Simulation summary

1. AcTeSe (P2_1/c, no. 14): r2SCAN net magnetic moment 0.00 μB/formula unit
2. LiSnAsTe (Pmn21): PBEsol net magnetic moment 0.00 μB/formula unit
3. RbMnReCl7 (P3m1, no. 156): r²SCAN+U net magnetic moment 0.00 μB/formula unit
4. Ba2OsC2 (P4_122, no. 91): r2SCAN net magnetic moment 0.00 μB/formula unit
5. PbI2Cl2 (C2/c, no. 15): r²SCAN+rVV10 net magnetic moment 0.00 μB/formula unit
6. zircon-type LuVO4 (I41/amd): r2SCAN net magnetic moment 0.00 μB/formula unit
7. K3OBr (C2/m, no. 12): r2SCAN net magnetic moment 0.00 μB/formula unit
8. K2IrCl2Br4 (C2/m): HSE06 (remark: other calculations of this phase find no net moment) net magnetic moment 1.00 μB/formula unit
9. LiGdTe2 (R-3m, no. 166): r2SCAN (remark: the magnetic order is undecided) net magnetic moment 7.0 μB/formula unit
10. ReIr4Be4Si (R3m, no. 160): r2SCAN net magnetic moment 0.00 μB/formula unit
11. Mg3MnO4 (Pm-3m, no. 221): PBEsol+SOC net magnetic moment 0.00 μB/formula unit
12. RbCo2Se2 (I4/mmm): HSE06 (remark: other calculations of this phase find no net moment) net magnetic moment 4.94 μB/formula unit
13. pilsenite (Bi4Te3) (R-3m, no. 166): rev-vdW-DF2 net magnetic moment 0.00 μB/formula unit
14. VSi (F-43m, no. 216): r2SCAN (remark: another spin order may be lower) net magnetic moment 1.00 μB/formula unit
15. Ti2Te3 (R-3m): r²SCAN+rVV10 (remark: another spin order may be lower) net magnetic moment 1.99 μB/formula unit
16. Sr3InP3 (Pnma): r2SCAN net magnetic moment 0.00 μB/formula unit
17. copper thiochromite (P2/m, no. 10): HSEsol (remark: other calculations of this phase find no net moment) net magnetic moment 5.05 μB/formula unit
18. Ca2Fe2N3 (C2/m, no. 12): r2SCAN net magnetic moment 0.00 μB/formula unit
19. SrSnS2 (P21/m): r²SCAN+rVV10 net magnetic moment 0.00 μB/formula unit
20. SbSiTe3 (R-3, no. 148): r²SCAN+D4 net magnetic moment 0.00 μB/formula unit
21. BiGeRuO7 (P1, no. 1): r²SCAN+rVV10 (remark: the magnetic order is undecided) net magnetic moment 0.49 μB/formula unit
22. dichromium boride (I4/mcm, no. 140): r2SCAN net magnetic moment 0.00 μB/formula unit
23. Mn6SiC2F6 (P-31m, no. 162): r²SCAN+rVV10 (remark: another spin order may be lower) net magnetic moment 24.00 μB/formula unit
24. LiMg7Mo16O32 (P1, no. 1): r²SCAN+U net magnetic moment 1.00 μB/formula unit